formula; space group; method; result
stannite-type copper zinc germanium selenide; -; LDA; unit cell volume (16 atoms) 332.0 Å³
Al2Si2O7; C2/m; MACE-MPA-0+D3(BJ) (machine-learned potential); "conventional cell volume 217.6 Å³; number of atoms in the cell 22"
MgNi₃O₆; R3, No. 146; r²SCAN+U; "cell volume (hexagonal axes) 275.1 Å³; number of formula units Z 3"
MnCo2Sn; P4/mmm; PBEsol; unit cell volume (4 atoms) 51.76 Å³
PbHfO₃ (lead hafnate); P4mm, No. 99; optB88-vdW; "unit cell volume 72.38 Å³; number of atoms in the cell 5"
CoIn₂S₄ thiospinel; -; r²SCAN+rVV10; "unit cell volume 1172 Å³; number of atoms in the cell 56"
GdAg11AlAs3Se16; Pm; r²SCAN+rVV10; "unit cell volume 808.6 Å³; number of formula units Z 1"
Sn₃S₂Se; C2/c, No. 15; r²SCAN; "volume of the conventional unit cell 610.3 Å³; number of formula units Z 4; volume per atom 25.43 Å³"